Simulation summary

With r2SCAN, we obtain for ScRhAl in Pnma an electronic density of states at the Fermi level N(EF) of 0.57 per eV per atom.
With r2SCAN, we obtain for Rh3Ba2O9 in I23 an electronic density of states at the Fermi level N(EF) of 0.40 per eV per atom.
Calculations on In4Ag8Ca in I4/mmm with r2SCAN yield an electronic density of states at the Fermi level N(EF) of 0.30 per eV per atom.
With r2SCAN, we obtain for CuCoTi2 in P4/mmm an electronic density of states at the Fermi level N(EF) of 0.51 per eV per atom.